First-principles data

Formula  Symmetry  Theory  Remark  Formation enthalpy [eV/atom]  experimental value
portlandite (Ca(OH)2)  -  r2SCAN+D3  -  -2.05  formation enthalpy -986.09 kJ/mol (single crystal, 298.15 K, solution calorimetry)
Pd8Bi2P  Immm  r2SCAN  -  -0.31  -
Cs2MoF6  P-3m1  r2SCAN  -  -3.00  -
Sc3CoGa3Ge2  P-62m  r2SCAN  -  -0.72  -
La3O4  P6_3/mmc  r2SCAN  -  -3.48  -
Ir2B3  P63/mmc  mBEEF  -  -0.06  -
Mg2Au5P2  P4/mmm  MS-B86bl  -  -0.19  -
Sc6Zn23Si  Fm-3m  r2SCAN  -  -0.34  -
Nd3Si2S8I  C2/c  r2SCAN  -  -1.69  -
Ba24Ge7O36(CO4)  I-4m2  r2SCANh  -  -2.71  -
Ca3La2PuN6  C2/m  r2SCAN  -  -1.31  -
LaYO2(O2)  Cm  r2SCAN  -  -3.16  -
Y3Au2Ag3  P-62m  HSE06  doubtful: it includes the strain energy of another functional's geometry  -0.57  -
Ag2FeBr4  Cmmm  SevenNet-0 (machine-learned potential)  -  -0.44  -
Co2IrPd7  P4/mmm  r2SCAN  -  0.01  -
BaMnSnSb  Cmcm  LDA  doubtful: it includes the strain energy of another functional's geometry  -0.22  -
BaSrCa2Pt  P4/mmm  r2SCAN  -  -0.46  -
Ga2SiO3  P-1  r2SCAN  -  -2.03  -
Cu11As  P-3m1  r2SCAN  -  0.03  -
Mg2PdGa3  Pmm2  r2SCAN  -  -0.34  -
NiCu3  Cmmm  r2SCAN  -  0.06  -
C14H10Cu2N6O  Pc  r2SCAN+rVV10  -  0.04  -
C16H30N2O4  C2  r2SCAN+rVV10  -  -0.32  -
Cm2B4O9  P-1  r2SCAN  -  -3.00  -
AgSn4  Ccce  SevenNet-0 (machine-learned potential)  -  0.00  -
K3NaNp3Se8  R-3m  r2SCAN+rVV10  -  -1.56  -
Bi2FeGaO6  R3  r2SCANh  -  -1.57  -
Ni2TaBO6  Pnma  r2SCAN+U  -  -2.31  -
ordered Mg0.5Cd0.5Te  Cm  PET-MAD-S 1.6+D3(BJ) (machine-learned potential)  -  -0.81  -
MnPd3Sn  C2/c  r2SCAN  -  -0.50  -
K2Mo2O7  P-1  PBE+U  -  -2.14  -
Ag2ZrO3  C2/m  HSE06  -  -1.79  -